First-principles data

Crystal	Symmetry	Functional	Remark	Result
LuAsSe	#62	r2SCAN+SOC	The undoped crystal's own electrons and holes change the coefficient by 10 μV/K or more up to 10¹⁹ per cm³ at 300 K, up to 10²⁰ at 600 K and up to 10²⁰ at 900 K, and the second set's often at heavier doping and lower temperature too. Those values, of which some even have their sign reversed, hang on the gap, and on giving electrons and holes the same relaxation time. r2SCAN usually makes a gap too narrow	σaa/τ at zero doping and T = 300 K 0.18 ×10¹⁸ per Ω m s; σaa/τ at zero doping and T = 600 K 0.93 ×10¹⁸ per Ω m s; σaa/τ at zero doping and T = 900 K 2.2 ×10¹⁸ per Ω m s; undoped conductivity σ along lattice vector b divided by scattering time τ at 300 K 6.3 ×10¹⁸ per Ω m s; undoped conductivity σ along lattice vector b divided by scattering time τ at 600 K 23 ×10¹⁸ per Ω m s; undoped conductivity σ along lattice vector b divided by scattering time τ at 900 K 48 ×10¹⁸ per Ω m s
SbAsTeSe2	#160	HSE06+SOC	-	ratio of electrical conductivity to relaxation time at 300 K without doping 0.0014 ×10¹⁸ per Ω m s; ratio of electrical conductivity to relaxation time at 600 K without doping 0.11 ×10¹⁸ per Ω m s; ratio of electrical conductivity to relaxation time at 900 K without doping 0.69 ×10¹⁸ per Ω m s
AgCuCdSiSe4	I-4	HSE06+SOC	-	ratio of electrical conductivity to relaxation time at 900 K without doping 0.0016 ×10¹⁸ per Ω m s
Ca2Pd3Ge	#166	r2SCAN+SOC	The undoped crystal's own electrons and holes change the coefficient by 10 μV/K or more up to 10²¹ per cm³ at 300 K, up to 10²¹ at 600 K and up to 10²¹ at 900 K, and the second set's often at heavier doping and lower temperature too. Those values, of which some even have their sign reversed, hang on the overlap, and on giving electrons and holes the same relaxation time	σaa/τ at zero doping and T = 300 K 250 ×10¹⁸ per Ω m s; σaa/τ at zero doping and T = 600 K 250 ×10¹⁸ per Ω m s; σaa/τ at zero doping and T = 900 K 250 ×10¹⁸ per Ω m s; undoped electrical conductivity over relaxation time along the c axis at 300 K 560 ×10¹⁸ per Ω m s; undoped electrical conductivity over relaxation time along the c axis at 600 K 560 ×10¹⁸ per Ω m s; undoped electrical conductivity over relaxation time along the c axis at 900 K 560 ×10¹⁸ per Ω m s
YbMgSn	P-62m	r2SCAN+SOC	The undoped crystal's own electrons and holes change the coefficient by 10 μV/K or more up to 10²¹ per cm³ at 300 K, up to 10²¹ at 600 K and up to 10²¹ at 900 K, and the second set's often at heavier doping and lower temperature too. Those values, of which some even have their sign reversed, hang on the overlap, and on giving electrons and holes the same relaxation time. r2SCAN can close a real gap; The holes are so heavy that they may hop rather than move in bands, which the calculation assumes	ratio of electrical conductivity to relaxation time at 300 K without doping 24 ×10¹⁸ per Ω m s; ratio of electrical conductivity to relaxation time at 600 K without doping 67 ×10¹⁸ per Ω m s; ratio of electrical conductivity to relaxation time at 900 K without doping 99 ×10¹⁸ per Ω m s
Hg3CdTe4	Pmn21	r2SCAN+SOC	The undoped crystal's own electrons and holes change the coefficient by 10 μV/K or more up to 10¹⁹ per cm³ at 300 K, up to 10¹⁹ at 600 K and up to 10²⁰ at 900 K, and the second set's often at heavier doping and lower temperature too. Those values, of which some even have their sign reversed, hang on the gap, and on giving electrons and holes the same relaxation time. r2SCAN can close a real gap	ratio of electrical conductivity to relaxation time at 300 K without doping 0.49 ×10¹⁸ per Ω m s; ratio of electrical conductivity to relaxation time at 600 K without doping 1.3 ×10¹⁸ per Ω m s; ratio of electrical conductivity to relaxation time at 900 K without doping 2.4 ×10¹⁸ per Ω m s
Cu2HgSiTe3Se	#8	r2SCAN+SOC	The undoped crystal's own electrons and holes change the coefficient by 10 μV/K or more up to 10¹⁸ per cm³ at 300 K, up to 10¹⁹ at 600 K and up to 10²⁰ at 900 K, and the second set's often at heavier doping and lower temperature too. Those values, of which some even have their sign reversed, hang on the gap, and on giving electrons and holes the same relaxation time. r2SCAN usually makes a gap too narrow. HSE06 gives these bands a gap of 0.59 eV	σ/τ (no doping, third principal direction, T = 300 K) 0.13 ×10¹⁸ per Ω m s; σ/τ (no doping, third principal direction, T = 600 K) 0.74 ×10¹⁸ per Ω m s; σ/τ (no doping, third principal direction, T = 900 K) 1.8 ×10¹⁸ per Ω m s
CoSbP	#14	r2SCAN+SOC	The undoped crystal's own electrons and holes change the coefficient by 10 μV/K or more up to 10¹⁸ per cm³ at 300 K, up to 10¹⁹ at 600 K and up to 10²⁰ at 900 K, and the second set's often at heavier doping and lower temperature too. Those values hang on the gap, and on giving electrons and holes the same relaxation time. r2SCAN usually makes a gap too narrow. HSE06 gives these bands a gap of 0.28 eV	σ/τ (no doping, third principal direction, T = 300 K) 0.026 ×10¹⁸ per Ω m s; σ/τ (no doping, third principal direction, T = 600 K) 0.66 ×10¹⁸ per Ω m s; σ/τ (no doping, third principal direction, T = 900 K) 3.0 ×10¹⁸ per Ω m s
Ba2PbUO6	#225	r2SCAN+SOC	The undoped crystal's own electrons and holes change the coefficient by 10 μV/K or more up to 10¹⁸ per cm³ at 900 K, and the second set's often at heavier doping and lower temperature too. Those values hang on the gap, and on giving electrons and holes the same relaxation time. r2SCAN usually makes a gap too narrow. HSE06 gives these bands a gap of 2.46 eV	ratio of electrical conductivity to relaxation time at 600 K without doping 0.00071 ×10¹⁸ per Ω m s; ratio of electrical conductivity to relaxation time at 900 K without doping 0.030 ×10¹⁸ per Ω m s
pyrite-type SiP2	#205	r2SCAN+SOC	The undoped crystal's own electrons and holes change the coefficient by 10 μV/K or more up to 10²¹ per cm³ at 300 K, up to 10²¹ at 600 K and up to 10²¹ at 900 K, and the second set's often at heavier doping and lower temperature too. Those values hang on the overlap, and on giving electrons and holes the same relaxation time. r2SCAN can close a real gap. HSE06 gives these bands no gap	ratio of electrical conductivity to relaxation time at 300 K without doping 160 ×10¹⁸ per Ω m s; ratio of electrical conductivity to relaxation time at 600 K without doping 160 ×10¹⁸ per Ω m s; ratio of electrical conductivity to relaxation time at 900 K without doping 160 ×10¹⁸ per Ω m s
Ga7Te10	#155	HSE06 hybrid DFT	-	σaa/τ at zero doping and T = 900 K 0.00049 ×10¹⁸ per Ω m s; undoped electrical conductivity over relaxation time along the c axis at 900 K 0.00096 ×10¹⁸ per Ω m s
ordered AgTe0.5S1.5	#9	r2SCAN+SOC	-	conductivity-to-relaxation-time ratio (undoped, most conductive direction, 900 K) 0.0010 ×10¹⁸ per Ω m s; undoped σ/τ along the second-best conducting axis at 900 K 0.00093 ×10¹⁸ per Ω m s; σ/τ (no doping, third principal direction, T = 900 K) 0.00078 ×10¹⁸ per Ω m s